| formula | symmetry | theory | remark | ΔEf [eV atom⁻¹] | expt. |
|---|---|---|---|---|---|
| LaInS2 | R-3m | optB86b-vdW | - | -1.50 | - |
| RaThBr6 | P-1 | r²SCAN+rVV10 | - | -2.18 | - |
| BaBe3O4 | P-62c | revPBE | - | -2.57 | - |
| K9I8 | P-3m1 | r²SCAN+rVV10 | - | -1.58 | - |
| PaTl3 | Pm-3m | r²SCAN | - | 0.00 | - |
| RaBe2Cl6 | C2 | r²SCAN+rVV10 | - | -2.13 | - |
| Hg3AsS4Cl | P63mc | vdW-DF3-opt2 | - | -0.28 | - |
| NaCr2O3 | R-3m | r²SCAN | - | -2.16 | - |
| TaIr2Al | P4/mmm | MACE-MPA-0 (machine-learned potential) | - | -0.82 | - |
| Rh | Fm-3m | PBE | - | 0.00 | - |
| CsTi3Bi5 | P6/mmm | PBE | - | -0.32 | - |
| LuSnGe | Cmcm | r²SCAN | - | -0.56 | - |
| CsCuNiF6 | Imma | r²SCAN | - | -2.29 | - |
| CeIr2B2C | I4/mmm | PBE | - | -0.60 | - |
| CaP2O4F4 | C2/c | r²SCAN+rVV10 | - | -2.94 | - |
| pyrite-type FeTe2 | - | PBEsol | doubtful | -0.23 | FeTe2 (ε, Pnnm): formation enthalpy -17.3 kcal/mol (298 K) |
| Th3P4-type Nd3Te4 | - | r²SCAN+rVV10 | - | -1.70 | - |
| Li6SbAs | P-6m2 | HSE06 | - | -0.75 | - |
| beta-PbO | - | r²SCAN+rVV10 | - | -1.27 | formation enthalpy -218 kJ/mol (298 K, yellow form) |
| Ba2Bi2O5 | P21/c | r²SCAN | - | -2.09 | - |
| Sr2MnGaO5 | Ima2 | r²SCAN+U+rVV10 | - | -2.66 | - |
| MgPbSnSe3 | P3m1 | LAK | - | -0.73 | - |
| KAl2F7 | I4/mmm | r²SCAN | - | -3.52 | - |
| GdNiZn | P-62m | PBE | - | -0.44 | - |